We ran rev-vdW-DF2 on 1T-TaS₂ and found that its unit cell volume is 57.26 Å³, its number of formula units Z is 1 and its volume per atom is 19.09 Å³.
When GdOF in P6̄2m is calculated with DFT (r2SCAN), the unit cell volume is 114.0 Å³ and the number of atoms in the cell is 9.
When Co₆N in P3̄1m is calculated with DFT (PBEsol), the unit cell volume is 68.59 Å³, the number of formula units Z is 1 and the volume per atom is 9.799 Å³.
We ran DFT (PBEsol) on Mg₂GeO₂Te₂ in Cm and found that its unit cell volume (Z = 4) is 569.2 Å³ and its volume per atom is 20.33 Å³.
When LiBeBi in P6₃/mmc is calculated with PET-MAD-S 1.6 (machine-learned potential), the unit cell volume (6 atoms) is 125.5 Å³ and the volume per atom is 20.92 Å³.
When paraelectric LiNbO3 in R-3c is calculated with SevenNet-0 (machine-learned potential), the unit cell volume (hexagonal axes, Z = 6) is 334.6 Å³ and the volume per atom is 11.15 Å³.
We ran DFT (PBEsol) on SrIn₃ in Pm3̄m and found that its unit cell volume is 108.3 Å³ and its number of atoms in the cell is 4.
We ran GAM on Ta₅Mn₄Ni in P4/mmm and found that its unit cell volume is 143.0 Å³ and its number of formula units Z is 1.
When TaMo₂SbS₆ in C2/m is calculated with optB86b-vdW, the unit cell volume (40 atoms) is 792.4 Å³.
We ran DFT (PBE) on MgS in P6₃mc and found that its unit cell volume is 184.4 Å³ and its number of atoms in the cell is 8.
When Zr₄TiC₂Se in P6̄m2 is calculated with vdW-DF3-opt2, the unit cell volume is 133.9 Å³ and the number of atoms in the cell is 8.
We ran PET-OMat-S (machine-learned potential) on CsRbPtCl₆ in F4̄3m and found that its unit cell volume is 1129 Å³, its number of formula units Z is 4 and its volume per atom is 31.36 Å³.
We ran DFT (PBEsol) on Ga₂Se₃ in I4₁md and found that its unit cell volume (Z = 4) is 553.6 Å³.
When Sc₄SeS₅ in Pmmm is calculated with r²SCAN+rVV10, the unit cell volume is 218.7 Å³ and the number of formula units Z is 1.
We ran PBE+D3(BJ) on mitrofanovite Pt3Te4 in R-3m and found that its unit cell volume (hexagonal axes, Z = 3) is 483.9 Å³.
When BaBi₈O in P3̄m1 is calculated with DFT (r2SCAN), the unit cell volume (Z = 2) is 700.8 Å³.